{"compound": "titanium sulfide (Ti₃S₄)", "space_group": "P6₃/m, no. 176", "system": "spin-orbit: if heavy", "method": "r2SCAN with the coupling to phonons", "γ (r2SCAN, with SOC correction if any) [mJ/(mol K²)]": 5.41}
{"compound": "La2Ir2Zn", "space_group": "Immm", "method": "DFT (r2SCAN)", "elastic constant C44 [GPa]": 12.6, "elastic constant C55 [GPa]": 19.1, "elastic constant C66 [GPa]": 21.7}
{"compound": "2H-AgGaO2", "space_group": "P63/mmc", "system": "(10-11) surface, ending in half a plane of Ga over O, from the bulk band edges", "method": "DFT (r2SCAN)", "surface electron affinity χ [eV]": 4.0}
{"compound": "VTe2", "space_group": "R-3m", "method": "r2SCAN+rVV10", "electronic density of states at the Fermi level N(E_F) [per eV per atom]": 0.15}